{"formula": "Sn2Pt3Ti3Si", "sg": "P3m1", "xc": "r2SCAN", "orientationally averaged effective hole mass (harmonic average) [m_0]": 0.738}
{"formula": "Ag2BiGaSe4", "sg": "I-4", "xc": "vdW-DF3-opt2", "orientationally averaged effective hole mass (harmonic average) [m_0]": 0.601}
{"formula": "SnBr2I2", "sg": "C2/c", "xc": "r2SCAN", "orientationally averaged effective hole mass (harmonic average) [m_0]": 2.054}
{"formula": "B3 BeTe", "case": "+0.8% (111) biaxial strain", "xc": "r2SCAN", "orientationally averaged effective hole mass (harmonic average) [m_0]": 0.300, "E_strained − E_unstrained [meV atom⁻¹]": 1.280, "mean in-plane stress (negative in compression) [GPa]": 1.117}
{"formula": "C16H22S8", "sg": "P-1", "xc": "PBEsol+D3(BJ)", "remark": "doubtful", "orientationally averaged effective hole mass (harmonic average) [m_0]": 5.980}
{"formula": "Na2HgSiSe4", "sg": "I-42m", "xc": "r²SCAN+D3(BJ)-ATM", "orientationally averaged effective hole mass (harmonic average) [m_0]": 1.113, "maximum zone-centre phonon frequency ω_max of the modelled cell [cm⁻¹]": 436.0}
{"formula": "NbPbCaNaO6", "sg": "F-43m", "case": "with the lattice vectors of NaSrPbNbO6", "xc": "rev-vdW-DF2", "remark": "doubtful", "orientationally averaged effective hole mass (harmonic average) [m_0]": 1.479}
{"formula": "AgInGeTe3S", "sg": "P1", "xc": "r2SCAN", "orientationally averaged effective hole mass (harmonic average) [m_0]": 0.731, "G_Hill [GPa]": 12.93, "Hill-averaged Young's modulus [GPa]": 33.33, "maximum zone-centre phonon frequency ω_max of the modelled cell [cm⁻¹]": 342.5, "mixing energy relative to AgInGeS4 and AgInGeTe4 in the I-4 structure [meV atom⁻¹]": 15.08, "VRH Poisson's ratio": 0.289}
{"formula": "ScSbSe3", "sg": "P21/m", "case": "+0.8% biaxial strain in the (001) plane", "xc": "LAK", "orientationally averaged effective hole mass (harmonic average) [m_0]": 0.607}
{"formula": "ZrP2O6H2", "sg": "P-3m1", "xc": "r²SCAN+D3(BJ)", "orientationally averaged effective hole mass (harmonic average) [m_0]": 1.847}
{"formula": "Pb2HgS2Cl2", "sg": "C2/m", "xc": "r2SCAN", "orientationally averaged effective hole mass (harmonic average) [m_0]": 2.183}
{"formula": "GaCuCl4", "sg": "I-4", "xc": "HSE06", "remark": "doubtful", "orientationally averaged effective hole mass (harmonic average) [m_0]": 7.380}